DFT results

Compound	Symmetry	Functional	Result
IrZn$_3$	I4/mmm, tetragonal	DFT-r2SCAN	elongation of the equilibrium shape 1; flatness of the equilibrium shape 1; mean surface energy of the equilibrium shape 1.36 J/m²; formation energy of a 5 nm particle -0.114 eV per atom; sphericity of the equilibrium shape 0.93
MgInF$_5$	C2/c, monoclinic	r²SCAN+rVV10	elongation of the equilibrium shape 1.494; flatness of the equilibrium shape 1.07; share of the equilibrium shape on its main form of face 45 %; mean surface energy of the equilibrium shape 0.68 J/m²; formation energy of a 5 nm particle -3.181 eV per atom; sphericity of the equilibrium shape 0.88
CuAu-type InGaP$_2$	-	r²SCAN+rVV10	elongation of the equilibrium shape 1.01; flatness of the equilibrium shape 1; share of the equilibrium shape on its main form of face 63 %; mean surface energy of the equilibrium shape 0.93 J/m²; formation energy of a 5 nm particle -0.236 eV per atom; sphericity of the equilibrium shape 0.93
V$_2$SiO$_5$	I4$_1$/amd, tetragonal	DFT-r2SCAN	elongation of the equilibrium shape 1; flatness of the equilibrium shape 1.15; mean surface energy of the equilibrium shape 1.54 J/m²; formation energy of a 5 nm particle -2.644 eV per atom
ScHf5N4	C2/m	DFT-r2SCAN	elongation of the equilibrium shape 1.01; flatness of the equilibrium shape 1.03; share of the equilibrium shape on its main form of face 59 %; mean surface energy of the equilibrium shape 1.766 J/m²; formation energy of a 5 nm particle -1.369 eV per atom; sphericity of the equilibrium shape 0.84
Ba$_2$CoO$_4$	P2$_1$/c, monoclinic	r²SCAN+U	elongation of the equilibrium shape 1.015; flatness of the equilibrium shape 1.07; share of the equilibrium shape on its main form of face 22 %; mean surface energy of the equilibrium shape 0.72 J/m²; formation energy of a 5 nm particle -2.162 eV per atom
Ba2MoO4	I4/mmm	DFT-r2SCAN	elongation of the equilibrium shape 1; flatness of the equilibrium shape 1.77; share of the equilibrium shape on its main form of face 48 %; mean surface energy of the equilibrium shape 0.79 J/m²; formation energy of a 5 nm particle -2.594 eV per atom; sphericity of the equilibrium shape 0.83